NaYS2 (P63mc) by HSE06 -> cell volume 183.4 Å³, number of formula units Z 2, volume per atom 22.92 Å³
Cs2HgClBr3 (Immm) by optB88-vdW -> unit cell volume (14 atoms) 536.1 Å³, volume per atom 38.29 Å³
Ca3CuN2O (P4/mmm) by r2SCAN -> conventional cell volume 104.0 Å³, number of atoms in the cell 7
Zn<sub>2</sub>MgO<sub>3</sub> (I-4m2) by WC -> unit cell volume 143.0 Å³, number of atoms in the cell 12
Ge<sub>2</sub>CdBr<sub>6</sub> (P-31m) by rev-vdW-DF2 -> volume of the unit cell (Z = 1) 264.7 Å³
Y2ScNiZn2 (P2/m) by r2SCAN -> cell volume (6 atoms) 120.6 Å³, volume per atom 20.10 Å³
Sn<sub>2</sub>PtSrGe (I4mm) by PET-OMat-S (machine-learned potential) -> volume of the unit cell 250.0 Å³, number of formula units Z 2
AlRuLi<sub>2</sub> (F-43m) by r2SCAN -> volume of the unit cell 212.5 Å³, number of atoms in the cell 16
InTlSr<sub>2</sub>BrCl<sub>5</sub> (P1) by MACE-MPA-0 (machine-learned potential) -> unit cell volume 360.2 Å³, number of atoms in the cell 10
HfZr2TiO8 (P-42m) by MACE-MPA-0 (machine-learned potential) -> unit cell volume 134.3 Å³, number of formula units Z 1, volume per atom 11.19 Å³
simple cubic Ge by PET-OMat-S (machine-learned potential) -> cell volume V 19.75 Å³, number of atoms in the cell 1
Rh<sub>2</sub>CrMg (P4/mmm) by r2SCAN-L -> volume of the unit cell 57.07 Å³, number of formula units Z 1